First-principles data

Compound & Space group & Method & Distance to the convex hull [meV per atom] & Cohesive energy (E$_{coh}$) [eV/atom] & Total DOS at the Fermi energy [per eV per atom] & Bare Sommerfeld coefficient [mJ/(mol K²)] & Density [g/cm³] & Formation enthalpy with spin-orbit coupling [eV/atom] \\
\hline
CaPtBr5 & C2/c & r2SCAN+rVV10 & 44 & 3.37 & 0.10 & 1.68 & 5.18 & -1.118 \\